Calculated properties

When PbCdZn2Se4 [I-4, No. 82] is calculated with r2SCAN, the unit-cell volume (16 atoms) is 444.2 Å³.
When MgHgZn4S6 [R3m] is calculated with PBEsol, the unit cell volume (hexagonal axes, 36 atoms) is 764.1 Å³ and the volume per atom is 21.22 Å³.
We ran SevenNet-0 (machine-learned potential) on galena (lead sulphide) [Fm-3m, No. 225] and found that its unit cell volume (8 atoms) is 217.1 Å³.
We ran r2SCAN on In3AlN4 [R-3m, No. 166] and found that its volume of the unit cell (hexagonal axes) is 277.4 Å³, its number of formula units Z is 3 and its volume per atom is 11.56 Å³.
When Rb2TlAsO3 [P213, No. 198] is calculated with r2SCAN, the unit cell volume is 628.9 Å³ and the number of atoms in the cell is 28.
We ran PET-MAD-S 1.6 (machine-learned potential) on ScGa5N6 [P3m1] and found that its conventional cell volume (12 atoms) is 142.4 Å³.
When GeSi2C2Sn [I-4m2, No. 119] is calculated with PET-MAD-S 1.6 (machine-learned potential), the unit cell volume (12 atoms) is 183.3 Å³.
We ran r²SCAN+rVV10 on LiYS2 [Pmmn, No. 59] and found that its cell volume (Z = 2) is 163.0 Å³.